Calculated properties

* SrCa2WO6 in R3, rhombohedral: HSE unit-cell volume (hexagonal axes) 407.4 Å³, number of atoms in the cell 30
* Pb2Cr3As2O2 in I-4m2: HSE unit cell volume 313.9 Å³, number of formula units Z 2
* TaPtTe4 in P2/m, monoclinic: PBE+D3(BJ) volume of the unit cell 156.0 Å³, number of formula units Z 1
* lime (calcium oxide): DFT-LDA unit cell volume 104.3 Å³, number of atoms in the cell 8
* ordered Ti3In0.5Ga0.5N in Fm-3m, cubic: r²SCAN cell volume (40 atoms) 567.2 Å³, volume per atom 14.18 Å³
* Ta2Pd in I4/mcm, tetragonal: MS-PBEl unit cell volume 205.2 Å³, number of atoms in the cell 12
* TaNbVN3 in P3m1, trigonal: GGA-PBEsol unit cell volume 59.61 Å³, number of formula units Z 1, volume per atom 9.935 Å³
* BaPdNiAl in R3m: MACE-MPA-0 (machine-learned potential) volume of the unit cell (hexagonal axes, Z = 3) 281.0 Å³
* Ca6RuO7(OH) in I4mm, tetragonal: r²SCAN volume of the conventional unit cell 421.8 Å³, number of formula units Z 2, volume per atom 13.18 Å³
* RhPt in Pm-3m: PET-MAD-S 1.6 (machine-learned potential) unit cell volume (Z = 1) 29.76 Å³, volume per atom 14.88 Å³
* Ca3LaGe2 in Pmc21, orthorhombic: GGA-PBEsol conventional cell volume (Z = 2) 330.1 Å³
* Pb2SnHfO6 in P4/mmm, tetragonal: GGA-PBEsol cell volume V (10 atoms) 137.0 Å³
* K2PtP2 in Cmcm, orthorhombic: GGA-PBE conventional cell volume 559.6 Å³, number of atoms in the cell 20
* Rb2Hg2CdSe4 in C2/m: r2SCAN+rVV10 volume of the unit cell (18 atoms) 525.8 Å³
* LiMg4Ru2H13 in P63/mmc, hexagonal: r²SCAN conventional cell volume 345.2 Å³, number of atoms in the cell 40
* Ca2GaN in Cmcm, orthorhombic: r²SCAN unit-cell volume (16 atoms) 325.1 Å³, volume per atom 20.32 Å³
* ordered In0.5Ga0.5S in P-3m1, trigonal: PBE+D3(BJ) volume of the unit cell (8 atoms) 190.5 Å³
* TaNb7 in Immm: GGA-PBEsol volume of the conventional unit cell 280.5 Å³, number of formula units Z 2
* Cr5B3 in I4/mcm, tetragonal: GGA-PBE unit-cell volume 293.5 Å³, number of formula units Z 4, volume per atom 9.171 Å³
* YNiAl2 in Cmcm, orthorhombic: RPBE volume of the unit cell 293.9 Å³, number of atoms in the cell 16, volume per atom 18.37 Å³
* Ba3SnN in P63/mmc, hexagonal: PET-OMAD-S (machine-learned potential) cell volume V 334.1 Å³, number of formula units Z 2, volume per atom 33.41 Å³
* As2SeS2 in Cc, monoclinic: r2SCAN+rVV10 cell volume V 536.2 Å³, number of formula units Z 4
* Ge3SSe5 in P31m, trigonal: r2SCAN+D3(BJ) cell volume V 201.1 Å³, number of formula units Z 1, volume per atom 22.34 Å³
* hexagonal diamond silicon in P63/mmc, hexagonal: optB86b-vdW volume of the unit cell 81.13 Å³, number of atoms in the cell 4
* CuNiAl12 in R-3, rhombohedral: TM conventional cell volume (hexagonal axes) 622.4 Å³, number of atoms in the cell 42
* GeSb2Se4 in I-4m2, tetragonal: GGA-PBEsol volume of the conventional unit cell (Z = 2) 355.7 Å³
* Zr4TiCu in P4/mmm: PET-OMat-S (machine-learned potential) unit-cell volume 121.6 Å³, number of formula units Z 1
* Ag2HgSnTe4 in I-4: r2SCAN+rVV10 cell volume V 535.8 Å³, number of formula units Z 2, volume per atom 33.49 Å³
* wurtzite gallium phosphide in P63mc, hexagonal: PET-MAD-S 1.6 (machine-learned potential) conventional cell volume 80.95 Å³, number of atoms in the cell 4, volume per atom 20.24 Å³
* ZrPdPtSi2 in I-4m2: DFT-LDA unit cell volume 153.7 Å³, number of formula units Z 2
* In2GaP2As in P3m1: PBEsol+D3(BJ) unit cell volume 143.3 Å³, number of formula units Z 1, volume per atom 23.88 Å³
* Nb2BAs in P63/mmc: GGA-PBEsol unit cell volume 116.5 Å³, number of atoms in the cell 8